DFT results

DFT (PBE) run on InNi2BiSb2 in R3m finished: cell volume (hexagonal axes) = 403.6 Å³, number of formula units Z = 3
r2SCAN meta-GGA run on Zr7Pd3 in P6_3mc, No. 186 finished: unit cell volume = 426.6 Å³, number of formula units Z = 2
HISS run on Ru2Ga2Ge in P-3m1, No. 164 finished: unit cell volume = 75.58 Å³, number of atoms in the cell = 5
r2SCAN meta-GGA run on Ag2HgSiTe4 in I-4, No. 82 finished: volume of the conventional unit cell = 506.6 Å³, number of atoms in the cell = 16
r2SCAN+rVV10 run on Co2IBr5 in Fdd2 finished: unit cell volume = 1596 Å³, number of formula units Z = 8, volume per atom = 24.94 Å³
DFT (PBEsol) run on MgCd2ZnTe4 in Cm, No. 8 finished: volume of the conventional unit cell = 514.3 Å³, number of formula units Z = 2
r2SCAN meta-GGA run on potassium bismuthate in R-3c, No. 167 finished: cell volume V (hexagonal axes) = 1027 Å³, number of atoms in the cell = 60, volume per atom = 17.11 Å³
DFT (PBEsol) run on Hf3Pd4Si4 in Immm, No. 71 finished: cell volume V (Z = 2) = 343.3 Å³, volume per atom = 15.60 Å³
WC run on Co3Pt2Si10 in I4/mmm finished: unit cell volume (30 atoms) = 418.9 Å³, volume per atom = 13.96 Å³
r2SCAN meta-GGA run on Dy2O2Se in P-3m1, No. 164 finished: conventional cell volume (5 atoms) = 85.95 Å³
DFT-LDA run on dicopper tin trisulfide in P-3m1, No. 164 finished: unit cell volume (Z = 1) = 95.30 Å³
optB88-vdW run on strontium nitride fluoride in R-3m, No. 166 finished: unit-cell volume (hexagonal axes) = 226.8 Å³, number of atoms in the cell = 12
PET-OMat-S (machine-learned potential) run on Cr3Fe3Sn2 in P-6m2, No. 187 finished: unit cell volume = 112.3 Å³, number of formula units Z = 1
r2SCAN meta-GGA run on silver tantalate in Pm-3m, No. 221 finished: volume of the unit cell = 62.25 Å³, number of formula units Z = 1
r2SCAN meta-GGA run on HgCd5S2Te4 in P3m1, No. 156 finished: conventional cell volume = 380.5 Å³, number of formula units Z = 1
HSE06 hybrid DFT run on CaIrSn in P4/nmm, No. 129 finished: unit-cell volume = 138.5 Å³, number of formula units Z = 2, volume per atom = 23.09 Å³